| Formula | Symmetry | Functional | Result |
|---|---|---|---|
| Pb₅C₄Ge | I4̄, tetragonal | GGA-PBEsol | conventional cell volume (20 atoms) 410.8 Å³ |
| SrAgO₂ | P4/mmm, tetragonal | r²SCAN | conventional cell volume (Z = 1) 59.28 Å³ |